amorphous Zr2Al2O7, interstitial B, mean over sites by HSE (remark: this method failed its lab check; a learned potential made the glass) => transition level above valence band (+2/+1) 3.76 eV, transition level below conduction band (+2/+1) 1.51 eV, transition level above valence band (+3/+1) 3.88 eV, transition level below conduction band (+3/+1) 1.39 eV
SrCaZnP2 (Cmc2_1, no. 36), La_Sr by DD-RSH-CAM => transition level above valence band (+1/0) 1.19 eV, transition level below conduction band (+1/0) 0.03 eV
y-YPS, Zr_Y by r²SCAN with HSE06 band edges (remark: further charges may be stable) => transition level above valence band (+1/0) 5.31 eV, transition level below conduction band (+1/0) 1.77 eV, transition level above valence band (0/-2) 6.08 eV, transition level below conduction band (0/-2) 0.99 eV, transition level below conduction band (-2/-3) 0.52 eV
chalcopyrite InAlAs2, C_As by r²SCAN+rVV10 with HSE06 band edges => transition level above valence band (0/-1) 0.04 eV, transition level below conduction band (0/-1) 1.60 eV
Mg4ZnO5 (C2/m, no. 12), H_i by HSE => transition level above valence band (+1/-1) 4.33 eV, transition level below conduction band (+1/-1) 1.07 eV
MnP4 (Cc), N on P's site, site 4a at 0.29 0.06 0.52 by r²SCAN with HSE06 band edges => transition level above valence band (0/-1) 1.22 eV, transition level below conduction band (0/-1) 0.50 eV
sodium monosilicide (C2/c, no. 15), V_Si, Wyckoff site 8f, x = 0.06, y = 0.2, z = 0.69 by r²SCAN with HSE06 band edges => transition level above valence band (+2/+1) 0.17 eV, transition level below conduction band (+2/+1) 1.51 eV, transition level above valence band (+1/0) 0.62 eV, transition level below conduction band (+1/0) 1.05 eV, transition level above valence band (0/-1) 1.46 eV, transition level below conduction band (0/-1) 0.22 eV
AgZnInTe3 (Cm), Sn on In's site by r²SCAN+rVV10 with HSE06 band edges => transition level above valence band (+1/0) 0.65 eV, transition level below conduction band (+1/0) 0.37 eV, transition level above valence band (0/-1) 0.85 eV, transition level below conduction band (0/-1) 0.17 eV
α-silver antimony disulfide (C2/c, no. 15), Te_Sb by DD-RSH-CAM => transition level above valence band (+1/-1) 1.28 eV, transition level below conduction band (+1/-1) 1.04 eV
monoclinic zirconium(IV) oxide (P2_1/c, no. 14), Ga_Zr-C_O by HSE => transition level above valence band (+3/+2) 3.14 eV, transition level below conduction band (+3/+2) 2.07 eV, transition level above valence band (+2/+1) 3.18 eV, transition level below conduction band (+2/+1) 2.02 eV, transition level above valence band (+1/-3) 3.45 eV, transition level below conduction band (+1/-3) 1.76 eV
Cu2HfTe3 (C2/m, no. 12), Hf_i by r²SCAN with HSE06 band edges (remark: further charges may be stable) => transition level above valence band (+3/+1) 0.39 eV, transition level below conduction band (+3/+1) 0.16 eV
corundum-type Mg4Ta2O9, Ta_i by HSE => transition level above valence band (0/-1) 5.18 eV, transition level below conduction band (0/-1) 0.86 eV
beta-RbSmMo2O8, Mg on Sm's site by r²SCAN with HSE06 band edges (remark: 4f levels left out) => transition level above valence band (0/-1) 1.62 eV, transition level below conduction band (0/-1) 3.49 eV
Cu2CdSnTe2S2 (Fmm2, no. 42), F_S by r²SCAN+rVV10 with HSE06 band edges (remark: further charges may be stable) => transition level above valence band (+1/-1) 0.30 eV, transition level below conduction band (+1/-1) 0.27 eV
orpiment (As2S3) (P21/c), Sn on As's site, site 4e at 0.38 0.18 0.01 by r²SCAN+rVV10 with HSE06 band edges => transition level above valence band (+1/0) 0.67 eV, transition level below conduction band (+1/0) 2.05 eV, transition level above valence band (0/-1) 1.04 eV, transition level below conduction band (0/-1) 1.68 eV
SrSbS2F (P-1, no. 2), Cl_S, Wyckoff 2i, at 0.22 0.96 0.19 in direct coordinates by HSE (remark: further charges may be stable) => transition level above valence band (+1/-1) 1.98 eV, transition level below conduction band (+1/-1) 0.08 eV
gamma-Si3N4 (Fd-3m), N on Si's site, site 8a at 0.12 0.12 0.12 by r²SCAN with HSE06 band edges (remark: further charges may be stable) => transition level above valence band (-2/-3) 4.67 eV, transition level below conduction band (-2/-3) 0.08 eV
zircon-type hafnium(IV) silicate, V_O-N_O by PBE0 (remark: the host may rearrange around N_O–v_O(+7); N_O–v_O(+7) may not be converged; the host may rearrange around N_O–v_O(+6); N_O–v_O(+6) may not be converged) => transition level above valence band (+7/+6) 0.61 eV
CsNaTe (P4/nmm, no. 129), Na_i by HSE => transition level above valence band (+1/0) 2.84 eV, transition level below conduction band (+1/0) 0.06 eV
MgCdTe2 (Pmc2_1, no. 26), Co_Mg by HSE => transition level above valence band (0/-1) 2.06 eV, transition level below conduction band (0/-1) 0.36 eV
beta-gallium sesquioxide (C2/m, no. 12), Cr_i by HSE (remark: further charges may be stable) => transition level above valence band (+4/+3) 0.53 eV, transition level below conduction band (+4/+3) 3.67 eV, transition level above valence band (+3/+1) 3.66 eV, transition level below conduction band (+3/+1) 0.55 eV, transition level above valence band (+1/0) 4.02 eV, transition level below conduction band (+1/0) 0.19 eV
alpha-aluminum(III) oxide (R-3c, no. 167), N_O-Hf_Al by PBE0 => transition level above valence band (+2/+1) 1.45 eV, transition level above valence band (+1/0) 2.53 eV, transition level above valence band (0/-1) 7.86 eV, transition level above valence band (-1/-2) 8.16 eV
Sc2TeSe2 (Immm, no. 71), H_i by r²SCAN+rVV10 with HSE06 band edges => transition level above valence band (+1/-1) 1.01 eV, transition level below conduction band (+1/-1) 0.32 eV
diamond (carbon), Pd_C by DD-RSH-CAM => transition level above valence band (-1/-2) 5.07 eV, transition level below conduction band (-1/-2) 0.50 eV